DFT results

At the GGA-PBEsol level, Ba3Li [Fm-3m] shows a volume of the conventional unit cell (Z = 4) of 771.6 Å³.
At the r²SCAN level, BaNiAl6 [P4/mmm] shows a volume of the conventional unit cell (Z = 1) of 158.5 Å³.
At the r²SCAN level, Ag2V2O7 [C2/c] shows a volume of the conventional unit cell (44 atoms) of 680.7 Å³.
At the r2SCAN+D3(BJ) level, C8H24Cl2CuN4O8 [P-1] shows a volume of the conventional unit cell (Z = 1) of 399.2 Å³.
According to r2SCAN+rVV10, Zn4Te3S [P-43m] has a volume of the conventional unit cell (8 atoms) of 206.8 Å³ and a volume per atom of 25.84 Å³.
According to r²SCAN, LaPtGeSi [Cmcm] has a volume of the conventional unit cell (Z = 4) of 325.8 Å³ and a volume per atom of 20.36 Å³.
According to SCAN, Nowotny–Juza lithium zinc phosphide has a volume of the conventional unit cell of 183.7 Å³ and a number of formula units Z of 4.
At the PET-OMat-S (machine-learned potential) level, Na2Ba6PN [P-3m1] shows a volume of the conventional unit cell (10 atoms) of 491.2 Å³ and a volume per atom of 49.12 Å³.